Simulation summary

According to r2SCAN, spinel cadmium aluminum sulfide has a shear modulus of 36 GPa and a Young's modulus of 96 GPa.

According to r2SCAN, CaCoNiAs2 (I-4m2) has a shear modulus of 54.4 GPa, a Young's modulus of 135 GPa, a Poisson ratio of 0.24, a density of 6.25 g/cm³, a hydrostatic bulk modulus of 84.3 GPa and a universal anisotropy index of 0.63.

At the PBEsol level, ScCoSi (Pnma) shows a shear modulus of 84 GPa and a Young's modulus of 212 GPa.

According to r2SCAN+rVV10, CsSe3Sn (P-1) has a shear modulus of 8 GPa and a Young's modulus of 21 GPa.

According to r2SCAN+rVV10, BaAu2GeSe4 (I222) has a shear modulus of 10.4 GPa, a Young's modulus of 28.4 GPa, a Poisson ratio of 0.36, a density of 6.94 g/cm³, a hydrostatic bulk modulus of 32.5 GPa and a universal anisotropy index of 2.0.

At the r2SCAN level, AgBiOSe (P4/nmm) shows a shear modulus of 33.1 GPa, a Young's modulus of 87.3 GPa, a Poisson ratio of 0.32, a density of 8.96 g/cm³, a hydrostatic bulk modulus of 79.0 GPa and a universal anisotropy index of 0.43.

At the r2SCAN level, Cu2Ge2Y (I4/mmm) shows a shear modulus of 61 GPa and a Young's modulus of 155 GPa.

At the r2SCAN level, Rh3ScSi7 (R-3c) shows a shear modulus of 105 GPa, a Young's modulus of 262 GPa, a Poisson ratio of 0.25, a density of 5.69 g/cm³, a hydrostatic bulk modulus of 173 GPa and a universal anisotropy index of 0.02. Measurements on it find a density of 5.706 g/cm³ (from lattice constants, X-ray diffraction).

According to r2SCAN, B6LiSi7 (Cmce) has a shear modulus of 84 GPa and a Young's modulus of 201 GPa.

At the r2SCAN+rVV10 level, Na2SiO2(OH)2·4H2O (P-1) shows a shear modulus of 13.0 GPa, a Young's modulus of 35.1 GPa, a Poisson ratio of 0.35, a density of 1.82 g/cm³, a hydrostatic bulk modulus of 37.6 GPa and a universal anisotropy index of 0.55. Experimentally, it has a density of 1.749 g/cm³.

At the r2SCAN level, Ba4GaNb3O12 (Im-3m) shows a shear modulus of 90.1 GPa, a Young's modulus of 231 GPa, a Poisson ratio of 0.28, a density of 6.69 g/cm³, a hydrostatic bulk modulus of 175 GPa and a universal anisotropy index of 0.06.

According to r2SCAN, IrPtTi6 (Pm-3) has a shear modulus of 58.6 GPa, a Young's modulus of 158 GPa, a Poisson ratio of 0.35, a density of 8.86 g/cm³, a hydrostatic bulk modulus of 170 GPa and a universal anisotropy index of 0.36.

At the r2SCAN level, AlAsCdGaS2SbZn (P21) shows a shear modulus of 31 GPa and a Young's modulus of 80 GPa.

According to r2SCAN, IrLa2Pd (P21/m) has a shear modulus of 22.0 GPa, a Young's modulus of 60.5 GPa, a Poisson ratio of 0.37, a density of 9.67 g/cm³, a hydrostatic bulk modulus of 77.9 GPa and a universal anisotropy index of 0.79.

At the r2SCAN+rVV10 level, Ba3Hf2Se7 (I4/mmm) shows a shear modulus of 29.2 GPa, a Young's modulus of 75.1 GPa, a Poisson ratio of 0.29, a density of 6.18 g/cm³, a hydrostatic bulk modulus of 58.5 GPa and a universal anisotropy index of 0.57.

According to r2SCAN, O4Rb4Sn (P-43n) has a shear modulus of 13 GPa and a Young's modulus of 36 GPa.

According to r2SCAN+rVV10, Ba2MnAs2 (Ibam) has a shear modulus of 20.5 GPa, a Young's modulus of 52.9 GPa, a Poisson ratio of 0.29, a density of 5.23 g/cm³, a hydrostatic bulk modulus of 42.8 GPa and a universal anisotropy index of 0.39.

According to r2SCAN, CHf4N3 (R-3m) has a shear modulus of 182 GPa and a Young's modulus of 445 GPa.

At the r2SCAN level, Al2NbZr3 (P-3m1) shows a shear modulus of 61.3 GPa, a Young's modulus of 157 GPa, a Poisson ratio of 0.28, a density of 5.92 g/cm³, a hydrostatic bulk modulus of 118 GPa and a universal anisotropy index of 0.24.

According to r2SCAN+rVV10, La6SbSe3Sn2 (C2/m) has a shear modulus of 33.6 GPa, a Young's modulus of 84.9 GPa, a Poisson ratio of 0.26, a density of 6.21 g/cm³, a hydrostatic bulk modulus of 59.6 GPa and a universal anisotropy index of 1.5.

At the r2SCAN+U level, Mo2O3 (R-3c) shows a shear modulus of 59 GPa and a Young's modulus of 161 GPa.

At the r2SCAN+rVV10 level, thallium gallium selenide (TlGaSe2) (I4/mcm) shows a shear modulus of 18.1 GPa, a Young's modulus of 46.4 GPa, a Poisson ratio of 0.28, a density of 6.94 g/cm³, a hydrostatic bulk modulus of 34.0 GPa and a universal anisotropy index of 0.62. Experimentally, TlGaSe2 (I4/mcm) has a density of 6.72 g/cm³ (TlSe type, high-pressure form II, directly measured density).

At the r2SCAN level, InMgScSn (Pmmm) shows a shear modulus of 28.9 GPa, a Young's modulus of 75.4 GPa, a Poisson ratio of 0.30, a density of 5.67 g/cm³, a hydrostatic bulk modulus of 63.0 GPa and a universal anisotropy index of 0.16.

At the r2SCAN level, ordered MgHf0.5Zr0.5N2 (P2/m) shows a shear modulus of 139 GPa, a Young's modulus of 335 GPa, a Poisson ratio of 0.21, a density of 6.85 g/cm³, a hydrostatic bulk modulus of 192 GPa and a universal anisotropy index of 0.71.